Li1 Pd2 Sn1 in No. 225 by hybrid DFT (HSE06) => volume of the unit cell (Z = 4) 249.0 Å³, volume per atom 15.56 Å³
Pd1 Se2 V1 in No. 12 by DFT (r2SCAN) => volume of the unit cell (Z = 2) 144.9 Å³
TaMoO4 in P21/c by r2SCAN+U => volume of the unit cell 144.5 Å³, number of atoms in the cell 12
Mo1 S4 Ta1 in No. 7 by rVV10 => volume of the unit cell 229.7 Å³, number of atoms in the cell 12, volume per atom 19.14 Å³
Pb1 Pt1 in No. 194 by revPBE => volume of the unit cell 94.40 Å³, number of formula units Z 2
Pt4Bi7Sb in R3 by DFT-PBEsol => volume of the unit cell (hexagonal axes, Z = 3) 895.9 Å³
Ag2 Co1 Sn1 in No. 6 by DFT-PBE => volume of the unit cell (8 atoms) 141.0 Å³
Au2 Be2 Cu3 in No. 12 by DFT (r2SCAN) => volume of the unit cell 170.5 Å³, number of formula units Z 2, volume per atom 12.18 Å³
Hf1 Ta3 W2 in No. 123 by HSE12 => volume of the unit cell 107.6 Å³, number of atoms in the cell 6
As1 Pt1 Tm1 in No. 194 by DFT (r2SCAN) => volume of the unit cell (Z = 4) 233.2 Å³
Ga3 In1 O6 in No. 8 by CHGNet 0.3.0 (machine-learned potential) => volume of the unit cell 245.2 Å³, number of atoms in the cell 20
potassium azide in No. 166 by hybrid DFT (HSE06) => volume of the unit cell (hexagonal axes) 250.6 Å³, number of atoms in the cell 12, volume per atom 20.89 Å³
Cl6 Mo1 Rb2 in No. 225 by PET-OMat-S (machine-learned potential) => volume of the unit cell (Z = 4) 1082 Å³
C3 Ge1 Si1 Sn1 in No. 8 by SevenNet-0 (machine-learned potential) => volume of the unit cell (Z = 6) 470.6 Å³
Al1 As1 Ga1 N1 in No. 25 by DFT-PBEsol => volume of the unit cell (4 atoms) 64.17 Å³
Ge1 Hf1 Se4 in No. 14 by r2SCAN+rVV10 => volume of the unit cell (24 atoms) 627.4 Å³
Ga2 In1 P3 in No. 146 by PET-OMAD-S (machine-learned potential) => volume of the unit cell (hexagonal axes, 36 atoms) 785.5 Å³
Ni1 Rh2 Te4 in No. 12 by DFT (r2SCAN) => volume of the unit cell (14 atoms) 303.7 Å³, volume per atom 21.69 Å³
C11H10MoNO4Pt in P-1 by r2SCAN+rVV10 => volume of the unit cell 591.9 Å³, number of formula units Z 2
Al1 S4 W1 in No. 14 by PET-OMAD-S (machine-learned potential) => volume of the unit cell (12 atoms) 212.5 Å³
K2InVF6 in P-1 by r2SCAN+U => volume of the unit cell (10 atoms) 171.9 Å³
LiAlSi in F-43m by MACE-MPA-0 (machine-learned potential) => volume of the unit cell (Z = 4) 206.7 Å³
Al5 Tc2 in No. 127 by DFT (r2SCAN) => volume of the unit cell (14 atoms) 215.3 Å³
CuIn5Te8 in P-42m by r2SCAN+rVV10 => volume of the unit cell (Z = 1) 478.8 Å³
Mo3 Pd1 V4 in No. 123 by DFT (r2SCAN) => volume of the unit cell (8 atoms) 113.8 Å³
Al1 Pt1 Ti1 in No. 189 by DFT (r2SCAN) => volume of the unit cell (9 atoms) 142.9 Å³
Nb1 Ta4 W1 in No. 123 by PET-MAD-S 1.6 (machine-learned potential) => volume of the unit cell (Z = 1) 106.2 Å³
Hg3 Pt1 Sr6 in No. 71 by DFT (r2SCAN) => volume of the unit cell (40 atoms) 1376 Å³
Cu1 P1 Se1 in No. 31 by MACE-MPA-0 (machine-learned potential) => volume of the unit cell (6 atoms) 108.3 Å³, volume per atom 18.04 Å³
Li3 P6 Pa7 S10 in No. 1 by r2SCAN+rVV10 => volume of the unit cell 576.4 Å³, number of formula units Z 1
Li2SO4·H2O in No. 4 by DFT (r2SCAN) => volume of the unit cell (Z = 2) 204.6 Å³
Ba2 O3 Sn1 in No. 193 by DFT (r2SCAN) => volume of the unit cell (12 atoms) 244.1 Å³